DFT results

With MACE-MPA-0 (machine-learned potential), we obtain for La4Co2Cu [R-3m, rhombohedral] a cell volume V (hexagonal axes) of 523.7 Å³ and a number of atoms in the cell of 21. With PBEsol, we obtain for SnGeSi [Cm] a unit-cell volume (Z = 4) of 303.5 Å³. Calculations on CuCl (cuprous chloride) [Pm-3m, cubic] with PET-MAD-S 1.6+D3(BJ) (machine-learned potential) yield a unit cell volume (Z = 1) of 31.23 Å³ and a volume per atom of 15.61 Å³. With PET-OMAD-S (machine-learned potential), we obtain for zincblende gallium(III) phosphide a cell volume V of 160.8 Å³ and a number of formula units Z of 4. Calculations on Rb5Sc3Mo2S10 [C2/m, monoclinic] with r2SCAN+rVV10 yield a volume of the unit cell (40 atoms) of 922.8 Å³. With r2SCAN+D3(BJ)-ATM, we obtain for C18H16N2O4 [P-1, triclinic] a unit-cell volume (Z = 1) of 374.0 Å³ and a volume per atom of 9.349 Å³. With r2SCAN, we obtain for CaSn2As [P4/mmm, tetragonal] a unit cell volume (Z = 1) of 99.57 Å³. With r2SCAN, we obtain for CaLi [Pm-3m, cubic] a unit cell volume (Z = 1) of 64.22 Å³. With r2SCAN, we obtain for Au4NI [I-4m2, tetragonal] a cell volume V (Z = 2) of 239.5 Å³. Calculations on CaIn2O4 (calcium indium oxide) [Fd-3m, cubic] with r2SCANh yield a unit cell volume (Z = 8) of 792.4 Å³. With LDA, we obtain for HfTiN2 [P-6m2, hexagonal] a cell volume V (4 atoms) of 40.61 Å³. Calculations on W2S5O [I4/mmm, tetragonal] with LDA yield a unit cell volume of 353.5 Å³ and a number of atoms in the cell of 16. Calculations on EuCoPdAl9 [P-6m2, hexagonal] with SevenNet-l3i5 (machine-learned potential) yield a cell volume (Z = 1) of 218.8 Å³. With PET-MAD-S 1.6 (machine-learned potential), we obtain for W4NS [I-4m2, tetragonal] a conventional cell volume of 165.8 Å³ and a number of atoms in the cell of 12. Calculations on Co (cobalt metal) [Pm-3n, cubic] with r2SCAN yield a conventional cell volume of 87.41 Å³ and a number of atoms in the cell of 8. With SevenNet-0 (machine-learned potential), we obtain for MgZnNF [P-6m2, hexagonal] a unit cell volume of 49.74 Å³ and a number of atoms in the cell of 4. Calculations on BaCaAuAg [Amm2, orthorhombic] with r2SCAN yield a unit cell volume of 244.0 Å³ and a number of atoms in the cell of 8. Calculations on GeSiC2 [P-6m2, hexagonal] with r2SCAN+D3(BJ) yield a volume of the unit cell (4 atoms) of 60.10 Å³. With HSE06, we obtain for Fe3Co4Ga [P4/mmm, tetragonal] a volume of the unit cell of 93.94 Å³ and a number of formula units Z of 1. With r2SCAN, we obtain for OsGa2 [Fddd, orthorhombic] a unit cell volume of 339.1 Å³ and a number of atoms in the cell of 24. With r2SCAN, we obtain for MgRuB [Fddd, orthorhombic] a unit cell volume of 625.0 Å³, a number of atoms in the cell of 48 and a volume per atom of 13.02 Å³. With PBE+D3(BJ), we obtain for TaW2ZrSeS7 [Pm, monoclinic] a cell volume V (12 atoms) of 228.1 Å³ and a volume per atom of 19.01 Å³. Calculations on AuAg2I3 [Cmcm, orthorhombic] with SevenNet-0 (machine-learned potential) (remark: doubtful: it relaxed to a cell whose proportions differ from the given one's by over 8%) yield a unit cell volume of 750.3 Å³ and a number of atoms in the cell of 24. Calculations on Zn3HfPN5 [Cmc2_1, orthorhombic] with r2SCAN+rVV10 yield a unit cell volume (120 atoms) of 1322 Å³. With r2SCAN, we obtain for PdIn2 [I4/mcm, tetragonal] a volume of the conventional unit cell (12 atoms) of 246.0 Å³. Calculations on Bi2Ga4O9 [Pbam, orthorhombic] with r2SCANh yield a cell volume of 387.9 Å³, a number of formula units Z of 2 and a volume per atom of 12.93 Å³. With r2SCAN, we obtain for LuPtSn [P-62m] a volume of the conventional unit cell of 187.2 Å³ and a number of formula units Z of 3. Calculations on Sb2Sc5N7 [I-4m2, tetragonal] with MACE-MPA-0 (machine-learned potential) (remark: doubtful: it relaxed to a cell whose proportions differ from the given one's by over 8%) yield a conventional cell volume of 441.4 Å³ and a number of atoms in the cell of 28. Calculations on CsClF6 [R-3] with optB88-vdW yield a unit cell volume (hexagonal axes, 24 atoms) of 399.7 Å³ and a volume per atom of 16.65 Å³. With r2SCAN+rVV10, we obtain for LaBi [Fm-3m] a conventional cell volume of 290.9 Å³, a number of formula units Z of 4 and a volume per atom of 36.36 Å³. Calculations on ScPtP [P6_3mc, hexagonal] with r2SCAN+rVV10 yield a volume of the unit cell (6 atoms) of 100.6 Å³ and a volume per atom of 16.76 Å³. With r2SCAN+U, we obtain for Cs4Ca3PuCl12 [Im-3m, cubic] a unit cell volume (Z = 2) of 1312 Å³.